Calculated properties

Calculations on KMnICl2 [P21/m] with r2SCAN+U+rVV10 shifted to the HSE06 gap yield a long-wavelength limit of the optical refractive index n_∞ of 1.75, an optical permittivity ε_opt of 3.08, a refractive index n (λ = 589 nm) of 1.79, an optical birefringence (λ → ∞) of 0.062, a birefringence at 589 nm of 0.071 and an Abbe coefficient of 31.
With r2SCAN+rVV10 shifted to the HSE06 gap, we obtain for C10H28N32O8 [P-1] a long-wavelength limit of the optical refractive index n_∞ of 1.78, an optical permittivity ε_opt of 3.17, a refractive index n (λ = 589 nm) of 1.83, an optical birefringence (λ → ∞) of 0.452, a birefringence at 589 nm of 0.514 and an Abbe coefficient of 20.
With r2SCAN shifted to the HSE06 gap, we obtain for Li6Np2O7 [P-1] a long-wavelength limit of the optical refractive index n_∞ of 1.82, an optical permittivity ε_opt of 3.33, a refractive index n (λ = 589 nm) of 1.86, an optical birefringence (λ → ∞) of 0.143, a birefringence at 589 nm of 0.171 and an Abbe coefficient of 25.
With r2SCAN shifted to the HSE06 gap, we obtain for Ba2TmO3Cl [P4/nmm] a long-wavelength limit of the optical refractive index n_∞ of 1.87, an optical permittivity ε_opt of 3.50, a refractive index n (λ = 589 nm) of 1.90, an optical birefringence (λ → ∞) of 0.034, a birefringence at 589 nm of 0.036 and an Abbe coefficient of 43.
With r2SCAN+rVV10 shifted to the HSE06 gap, we obtain for C7H10N2O2 [P-1] a long-wavelength limit of the optical refractive index n_∞ of 1.70, an optical permittivity ε_opt of 2.89, a refractive index n (λ = 589 nm) of 1.74, an optical birefringence (λ → ∞) of 0.342, a birefringence at 589 nm of 0.398 and an Abbe coefficient of 23.
Calculations on RbIn(PO4)(OH) [P4_32_12] with r2SCAN shifted to the HSE06 gap yield a long-wavelength limit of the optical refractive index n_∞ of 1.61, an optical permittivity ε_opt of 2.61, a refractive index n (λ = 589 nm) of 1.63, an optical birefringence (λ → ∞) of 0.004, a birefringence at 589 nm of 0.004 and an Abbe coefficient of 65.
Calculations on Sr2Mn(OH)6 [P2_1/c] with r2SCAN+U shifted to the HSE06 gap yield a long-wavelength limit of the optical refractive index n_∞ of 1.68, an optical permittivity ε_opt of 2.83, a refractive index n (λ = 589 nm) of 1.70, an optical birefringence (λ → ∞) of 0.007, a birefringence at 589 nm of 0.007 and an Abbe coefficient of 52.
Calculations on NaUVO6 [P2_1/c] with r2SCAN shifted to the HSE06 gap yield a long-wavelength limit of the optical refractive index n_∞ of 1.98, an optical permittivity ε_opt of 3.92, a refractive index n (λ = 589 nm) of 2.04, an optical birefringence (λ → ∞) of 0.070, a birefringence at 589 nm of 0.064 and an Abbe coefficient of 21.
With r2SCAN shifted to the HSE06 gap, we obtain for AgTiF5 [Immm] a long-wavelength limit of the optical refractive index n_∞ of 1.64, an optical permittivity ε_opt of 2.70, a refractive index n (λ = 589 nm) of 1.69, an optical birefringence (λ → ∞) of 0.158, a birefringence at 589 nm of 0.201 and an Abbe coefficient of 16.
With r2SCAN+rVV10 shifted to the HSE06 gap, we obtain for C14H12Cl2N2O [P-1] a long-wavelength limit of the optical refractive index n_∞ of 1.88, an optical permittivity ε_opt of 3.53, a refractive index n (λ = 589 nm) of 1.98, an optical birefringence (λ → ∞) of 0.417, a birefringence at 589 nm of 0.528 and an Abbe coefficient of 10.
Calculations on Pt2GeO6 [C2/m] with r2SCAN+rVV10 shifted to the HSE06 gap yield a long-wavelength limit of the optical refractive index n_∞ of 2.36, an optical permittivity ε_opt of 5.56, a refractive index n (λ = 589 nm) of 2.45, an optical birefringence (λ → ∞) of 0.503, a birefringence at 589 nm of 0.557 and an Abbe coefficient of 21.
With r2SCAN+rVV10 shifted to the HSE06 gap, we obtain for ordered Hg0.5Cd0.5Te [Cm] a long-wavelength limit of the optical refractive index n_∞ of 3.09, an optical permittivity ε_opt of 9.57, a refractive index n (λ = 589 nm) of 3.39, an optical birefringence (λ → ∞) of 0.024, a birefringence at 589 nm of 0.079 and a direct absorption edge (α = 1 μm⁻¹) of 0.76 eV.
With r2SCAN shifted to the HSE06 gap, we obtain for Ba3SmRhO6 [R-3c] a long-wavelength limit of the optical refractive index n_∞ of 2.11, an optical permittivity ε_opt of 4.45, a refractive index n (λ = 589 nm) of 2.17, an optical birefringence (λ → ∞) of 0.109, a birefringence at 589 nm of 0.125 and an Abbe coefficient of 25.
With r2SCAN+rVV10 shifted to the HSE06 gap, we obtain for Ba3In2Te6 [C2/c] a long-wavelength limit of the optical refractive index n_∞ of 2.66, an optical permittivity ε_opt of 7.09, a refractive index n (λ = 589 nm) of 3.05, an optical birefringence (λ → ∞) of 0.108, a birefringence at 589 nm of 0.227 and a direct absorption edge (α = 1 μm⁻¹) of 2.38 eV.
With r2SCAN shifted to the HSE06 gap, we obtain for Na3NpZr2N6 [C2/m] a long-wavelength limit of the optical refractive index n_∞ of 2.66, an optical permittivity ε_opt of 7.07, a refractive index n (λ = 589 nm) of 3.07, an optical birefringence (λ → ∞) of 0.595, a birefringence at 589 nm of 0.728 and a direct absorption edge (α = 1 μm⁻¹) of 2.06 eV.
With r2SCAN+U shifted to the HSE06 gap, we obtain for Nd2ZnMnO6 [C2/m] a long-wavelength limit of the optical refractive index n_∞ of 2.28, an optical permittivity ε_opt of 5.20, a refractive index n (λ = 589 nm) of 2.37, an optical birefringence (λ → ∞) of 0.056, a birefringence at 589 nm of 0.060 and an Abbe coefficient of 18.